* K2CaBi3 (space group P63/mmc, No. 194): GGA-PBE volume of the unit cell 436.2 Å³, number of atoms in the cell 12
* Zr2CoPtSi2 (space group C2/m, No. 12): GGA-PBEsol cell volume 183.3 Å³, number of atoms in the cell 12, volume per atom 15.28 Å³
* ScAlN2 (space group P4/mmm, No. 123): PET-OMAD-S (machine-learned potential) conventional cell volume 39.65 Å³, number of formula units Z 1, volume per atom 9.913 Å³
* GeSi2O6 (space group C2, No. 5): HSE volume of the unit cell 239.9 Å³, number of formula units Z 2